First-principles data

## MnNiSi (Pnma)
r²SCAN results
heat capacity at constant pressure at 300 K: 67.5 J/(mol K)
specific heat at 300 K: 0.475 J/(g K)
electrons part of heat capacity: 0.6 J/(mol K)

## calcium cobalt silicide CaCo2Si2 (I4/mmm, #139)
r²SCAN results
heat capacity at constant pressure at 300 K: 110.5 J/(mol K)
specific heat at 300 K: 0.517 J/(g K)
electrons part of heat capacity: 1.5 J/(mol K)

## HfNi4P2 (P42/mnm)
r²SCAN results
heat capacity at constant pressure at 300 K: 163.1 J/(mol K)
specific heat at 300 K: 0.343 J/(g K)
electrons part of heat capacity: 3.5 J/(mol K)

## molybdenum hemicarbide (Mo2C) (P-31m, #162)
r²SCAN results
heat capacity at constant pressure at 300 K: 61.5 J/(mol K)
specific heat at 300 K: 0.301 J/(g K)
electrons part of heat capacity: 1.2 J/(mol K)
observed: Mo2C (phase not stated): heat capacity 60.21 J/(mol K) (298.15 K)

## cubic dimagnesium stannide (Mg2Sn)
r²SCAN results
heat capacity at constant pressure at 300 K: 72.0 J/(mol K)
specific heat at 300 K: 0.431 J/(g K)
observed: heat capacity 72.5 J/(mol K) (300 K)

## RuB (P-6m2)
r²SCAN results
heat capacity at constant pressure at 300 K: 37.8 J/(mol K)
specific heat at 300 K: 0.338 J/(g K)
electrons part of heat capacity: 0.4 J/(mol K)

## intermetallic Cu3Al (Pmmn, #59)
r²SCAN results
heat capacity at constant pressure at 300 K: 96.0 J/(mol K)
specific heat at 300 K: 0.441 J/(g K)
electrons part of heat capacity: 0.8 J/(mol K)
observed: Cu3Al (phase not stated): heat capacity 97.24 J/(mol K) (290 to 373 K, mean over 17-100 C)

## titanium oxide Ti3O (P-31c, #163)
r²SCAN results
heat capacity at constant pressure at 300 K: 86.0 J/(mol K)
specific heat at 300 K: 0.540 J/(g K)
electrons part of heat capacity: 1.6 J/(mol K)

## intermetallic Mg3Ti2Al18 (Fd-3m, #227)
r²SCAN results
heat capacity at constant pressure at 300 K: 531 J/(mol K)
specific heat at 300 K: 0.812 J/(g K)
electrons part of heat capacity: 5 J/(mol K)

## B2 GaNi
r²SCAN results
heat capacity at constant pressure at 300 K: 50.0 J/(mol K)
specific heat at 300 K: 0.389 J/(g K)
electrons part of heat capacity: 0.6 J/(mol K)

## AlC2Ta3 MAX phase
r²SCAN results
heat capacity at constant pressure at 300 K: 118.2 J/(mol K)
specific heat at 300 K: 0.199 J/(g K)
electrons part of heat capacity: 0.6 J/(mol K)

## zirconium zinc antimonide Zr5ZnSb3 (P63/mcm, #193)
r²SCAN results
heat capacity at constant pressure at 300 K: 219.6 J/(mol K)
specific heat at 300 K: 0.248 J/(g K)
electrons part of heat capacity: 2.7 J/(mol K)

## titanium(II) oxide (TiO) (P-62m, #189)
r2SCAN+U results
heat capacity at constant pressure at 300 K: 38.4 J/(mol K)
specific heat at 300 K: 0.600 J/(g K)
electrons part of heat capacity: 0.2 J/(mol K)
observed: TiO (phase not stated): heat capacity 39.96 J/(mol K) (298 K)

## L12 GeNi3
r²SCAN results
heat capacity at constant pressure at 300 K: 96.0 J/(mol K)
specific heat at 300 K: 0.387 J/(g K)
electrons part of heat capacity: 1.2 J/(mol K)

## vanadium metal (V) (Im-3m, #229)
r²SCAN results
heat capacity at constant pressure at 300 K: 24.8 J/(mol K)
specific heat at 300 K: 0.486 J/(g K)
electrons part of heat capacity: 1.2 J/(mol K)
observed: heat capacity 25 J/(mol K) (bcc)

## MoNi3 (Pmmn)
r²SCAN results
heat capacity at constant pressure at 300 K: 95.6 J/(mol K)
specific heat at 300 K: 0.351 J/(g K)
electrons part of heat capacity: 2.0 J/(mol K)